Within HSE06 hybrid DFT, Cl at the O position (Cl_O) in BaIn₂O₄ [#11] (site 2e at 0.04 0.25 0.69) is found to have a (+/0) level relative to the valence band maximum of 3.67 eV and a (+/0) level's depth below the conduction band minimum of 0.03 eV.
ordered Ta₀.₅Nb₀.₅S₂ [#187] was studied in r2SCAN+rVV10, where its interband part of Im ε(ω) at a photon energy of 0.5 eV equals 0.85, its interband part of Im ε(ω) at a photon energy of 0.75 eV equals 2.2, its interband part of Im ε(ω) at a photon energy of 1 eV equals 0.57, its interband part of Im ε(ω) at a photon energy of 1.25 eV equals 0.76, its interband part of Im ε(ω) at a photon energy of 1.5 eV equals 3.4 and its interband part of Im ε(ω) at a photon energy of 2 eV equals 4.3.
Within r2SCAN meta-GGA, CrO(SeO₄) [#2] (at 600 K) is found to have a Λ_median of heat-carrying phonons of 3.0 nm, a median group velocity vg of the heat carriers of 3.2 km/s and a thermal-conductivity-weighted median phonon lifetime of 1.1 ps.
thortveitite-type Sc₂Ge₂O₇ [#12] (-0.75% biaxial strain in the (100) plane) was studied in DFT (PBEsol), where its lowest optical phonon frequency at Γ (imaginary shown as negative) equals -55.28 1/cm.
Within r2SCAN meta-GGA, ordered Sn₁.₅Si₀.₅Pb [#156] is found to have a ρ_calc of 6.388 g/cm3, an average distance from each atom to its closest neighbor of 2.768 Å, a unit-cell edge length a of 4.580 Å, a length of lattice vector c of 22.86 Å and an average Pb-site bond length (4 nearest neighbors) of 2.876 Å.
Within HSE06 hybrid DFT, PoO(SeO₃) [#46] is found to have a calculated direct gap Eg^dir of 4.39 eV, a calculated SOC-corrected band gap of 3.26 eV and a calculated minimum direct band gap with spin-orbit coupling of 3.42 eV.
Within RS-DDH, Rb₂AuAs [#63] is found to have a calculated Eg^dir of 1.907 eV.
Sc₂MgAu₄Ga [#166] was studied in r2SCAN meta-GGA, where its interband part of Im ε(ω) at a photon energy of 0.5 eV equals 141, its interband part of Im ε(ω) at a photon energy of 0.75 eV equals 60, its interband part of Im ε(ω) at a photon energy of 1 eV equals 35, its interband part of Im ε(ω) at a photon energy of 1.25 eV equals 24, its interband part of Im ε(ω) at a photon energy of 1.5 eV equals 16 and its interband part of Im ε(ω) at a photon energy of 2 eV equals 10.
Ba2Ti3Nb4O18 [P21/c] was studied in r2SCAN meta-GGA, where its bulk modulus B equals 108 GPa.
Ca₃SbP [#12] was studied in r2SCAN+rVV10, where its calculated E_gap equals 1.11 eV.
Within r2SCAN meta-GGA, Sc₅MgAu₆ [#71] is found to have an interband part of Im ε(ω) at a photon energy of 0.5 eV of 91, an interband part of Im ε(ω) at a photon energy of 0.75 eV of 31, an interband part of Im ε(ω) at a photon energy of 1 eV of 16, an interband part of Im ε(ω) at a photon energy of 1.25 eV of 10, an interband part of Im ε(ω) at a photon energy of 1.5 eV of 7.4 and an interband part of Im ε(ω) at a photon energy of 2 eV of 6.2.
CaRh₄P₃ [#123] was studied in r2SCAN meta-GGA, where its ρ × λ (worst axis) equals 21.8 ×10⁻¹⁶ Ω m².
MnPt3Cu4 [Immm] was studied in r2SCAN meta-GGA, where its ρ_calc equals 13.92 g/cm3, its formation energy with respect to competing phases equals 25 meV/atom, its cohesive energy of the solid equals 4.78 eV/atom and its DOS at EF equals 0.29 per eV per atom.
Within r2SCAN meta-GGA, BaCuTiS₃ [#63] is found to have an average volume per atom of 20.5 Å3/atom.
CuMnS₂ [#194] (on the lattice of CuCoS2) was studied in TASK, where its net magnetization equals 1.00 μ_B/atom.
CoCuAl [#156] was studied in PBEsol+DMFT, where its largest screened d-shell local moment in the paramagnetic phase equals 1.074 μ_B, its maximum equal-time d-shell moment equals 1.696 μ_B and its quasiparticle mass enhancement equals 2.415.